Computed values

| Formula | Space group | Method | Remark | Heat of formation [eV per atom] |
|---|---|---|---|---|
| ordered Ga0.375Al0.625Sb0.875As0.125 | R3m | DFT (LDA) | doubtful: it includes the strain energy of another functional's geometry | -0.2 |
| HgZrSe2 | R-3m | r²SCAN+rVV10 | - | -1.1 |
| Ni3V2Se8 | Pbam | DFT-r2SCAN | - | -0.6 |
| YSc2 | R-3m | DFT-r2SCAN | - | 0.1 |
| Ag3PtGa3Ge2 | P-62m | SCAN+rVV10 | - | 0.0 |
| LaRhIn5 | P4/mmm | DFT-r2SCAN | - | -0.6 |
| Rb2PbNp2Se6 | C2/m | r²SCAN+rVV10 | - | -1.5 |
| Y4Si2C | C2/m | DFT-r2SCAN | - | -0.7 |
| MgSn3Zn2O6 | Cmm2 | r²SCAN+D3(BJ) | - | -1.5 |
| C17H19NO3 | P21 | r²SCAN+rVV10 | - | -0.2 |
| WTiC2 | P31m | r²SCAN+SOC | - | -0.1 |
| Zr12ZnAl3 | P4/mmm | DFT-r2SCAN | - | -0.3 |